First-principles data

1. PtMgSr3O6 (R-3c), electron transport: HSE06 with spin–orbit coupling (remark: The electrons are so heavy that they may hop rather than move in bands, which the calculation assumes) Seebeck coefficient at 300 K (doping 1e+18 per cm³) -774 μV/K, Seebeck coefficient at 300 K (doping 1e+19 per cm³) -576 μV/K, Seebeck coefficient at 300 K (doping 1e+20 per cm³) -379 μV/K, Seebeck coefficient at 300 K (doping 1e+21 per cm³) -193 μV/K
2. LaSr3P3 (P2_13), p-type carriers: HSE06 with spin–orbit coupling Seebeck coefficient at 300 K (doping 1e+18 per cm³) 444 μV/K, Seebeck coefficient at 300 K (doping 1e+19 per cm³) 253 μV/K, Seebeck coefficient at 300 K (doping 1e+20 per cm³) 108 μV/K, Seebeck coefficient at 300 K (doping 1e+21 per cm³) 25 μV/K
3. Al2SeO6 (Pnnm), holes: r²SCAN with spin–orbit coupling Seebeck coefficient at 300 K (doping 1e+18 per cm³) 585 μV/K, Seebeck coefficient at 300 K (doping 1e+19 per cm³) 388 μV/K, Seebeck coefficient at 300 K (doping 1e+20 per cm³) 199 μV/K, Seebeck coefficient at 300 K (doping 1e+21 per cm³) 63 μV/K
4. Sr3In5 (Cmcm), holes: HSE06 with spin–orbit coupling Seebeck coefficient at 300 K (doping 1e+18 per cm³) 5 μV/K, Seebeck coefficient at 300 K (doping 1e+19 per cm³) 5 μV/K, Seebeck coefficient at 300 K (doping 1e+20 per cm³) 4 μV/K, Seebeck coefficient at 300 K (doping 1e+21 per cm³) 2 μV/K
5. BiInO3 (R3c), holes: r²SCAN with spin–orbit coupling Seebeck coefficient at 300 K (doping 1e+18 per cm³) 779 μV/K, Seebeck coefficient at 300 K (doping 1e+19 per cm³) 580 μV/K, Seebeck coefficient at 300 K (doping 1e+20 per cm³) 382 μV/K, Seebeck coefficient at 300 K (doping 1e+21 per cm³) 187 μV/K